Task: estimate the r2SCAN result for CrNi₁₄Si (space group P4/mmm).
Answer: first-neighbor distance r(Ni–Ni) 2.45 Å, NN Ni–Si separation 2.46 Å and NN Cr–Ni separation 2.47 Å

Q: What does r2SCAN give for Sc₆AuBi₂ (space group P-62m)?
A: The Bi-site field-gradient asymmetry parameter is 0.00.

Task: estimate the PBEsol result for CsLiZnO₂ (space group P3m1).
Answer: harmonic average of the effective mass of holes over crystal directions 1.774 m₀, VRH shear modulus G 39.71 GPa, polycrystalline Young's modulus (Hill) 100.4 GPa, C11 130.3 GPa and C12 44.23 GPa

Q: What does r2SCAN give for an anatase hafnium(IV) oxide(101) slab?
A: The E_surf is 1.08 J m⁻².

Task: estimate the r2SCAN result for K₂PdS₂ (space group Immm).
Answer: C44 14.4 GPa, C55 10.4 GPa and C66 26.2 GPa

Task: estimate the r2SCAN+rVV10 result for RbNaPbSe2 (space group C2/m).
Answer: modulus of the sodium nuclear quadrupole coupling e²Qq/h 0.860 MHz, highest nuclear quadrupole resonance frequency of sodium 0.480 MHz, V_zz(Pb) -11.3 ×10²¹ V/m² and Pb-site field-gradient asymmetry parameter 0.67

Q: What does r2SCAN give for EuTeO₄ (space group P2)?
A: The plasma energy is 0.35 eV, the √⟨v_F²⟩ is 0.28 ×10⁵ m/s, the resistivity–mean free path product (ρλ) is 135 ×10⁻¹⁶ Ω m², the ω_p,min is 0.20 eV, the largest principal plasma frequency is 0.41 eV and the figure of merit ρλ along the optimal transport axis is 96.4 ×10⁻¹⁶ Ω m².

Task: estimate the r2SCAN+rVV10 result for PdC₁₀N₂H₁₀Cl₆ (space group P-1).
Answer: calculated E_g^dir 2.12 eV

Task: estimate the r2SCAN result for HfNb₄In (space group Cmmm).
Answer: DOS at E_F with SOC 0.70 per eV per atom

Task: estimate the r2SCAN+U result for Na₂Cu(CO₃)(SO₄) (space group P2₁/m).
Answer: VBM offset between the two spin channels 0.34 eV and E_CBM(opposite spin) − E_CBM 2.81 eV

Q: What does optB88-vdW give for ordered Zn₀.₅Cd₀.₅As₂ (space group F222) (superlattice with a 1 + 1 repeat)?
A: The cell volume per atom is 24.5 A^3/atom.

Q: What does SOGGA11-X give for YAgZrS₄ (space group Imma)?
A: The calculated largest spacing between adjacent energy levels near the Fermi level is 3.222 eV and the calculated HOMO-LUMO gap is 3.222 eV.

Q: What does r2SCAN+rVV10 give for a WB₂ (0001)/Ta₂Ni (101) stack?
A: The interfacial work of separation is 5.16 J m⁻², the minimum atom–atom distance between film and substrate is 2.39 Å and the work function difference (WB₂ minus Ta₂Ni) is 0.445 eV.

Q: What does r2SCAN+rVV10 give for Cs₂MgI₂Br₂ (space group I4/mmm)?
A: The m_h (∥ ab) is 0.65 m₀.

Task: estimate the PBE0 result for the complex formed by a B-on-N antisite defect and a H interstitial in hexagonal boron nitride.
Answer: pairing energy ((B(N)-Hᵢ)• formed from B(N)× + Hᵢ•, isolated defects minus complex) 0.43 eV, pairing energy ((B(N)-Hᵢ)× formed from B(N)′ + Hᵢ•, isolated defects minus complex) 2.89 eV and pairing energy ((B(N)-Hᵢ)′ formed from B(N)× + Hᵢ′, isolated defects minus complex) 2.81 eV

Task: estimate the r2SCAN result for the (112) face of nickel monoboride (NiB) (space group I4₁/amd) (nonmagnetic calculation).
Answer: E_surf 1.57 J m⁻²